Simulation summary

[r2SCAN+rVV10] (NH4)2Nd2(CO3)(C2O4)3·2H2O (space group #2): shear modulus = 17.1 GPa, Young's modulus = 44.8 GPa, Poisson ratio = 0.31, density = 2.88 g/cm³, hydrostatic bulk modulus = 35.3 GPa, universal anisotropy index = 2.9